At the r2SCAN+rVV10, averaged at 300 K level, K2PtCl6-type Rb2HfCl6 shows a mean hole mass of 1.99 mₑ.

According to a calculation of effective masses (r2SCAN on HSE06+D3's structure, without spin-orbit coupling), BiSI in Pnma has a mean hole mass of 0.93 mₑ, a density-of-states mass of the electrons of 1.09 mₑ, an electron mass in the lightest direction of 0.25 mₑ, an electron mass in the heaviest direction of 1.13 mₑ, an electrons' distance to the next band at their edge of 0.10 eV and a density-of-states mass of the holes of 3.03 mₑ.

At the r2SCAN+rVV10, averaged at 300 K level, sodium zinc arsenide (NaZnAs) in Pnma shows a mean hole mass of 0.70 mₑ.

According to r2SCAN, averaged at 300 K, rubidium thallium fluoride (Rb3TlF4) in Pm-3m has a mean hole mass of 0.71 mₑ.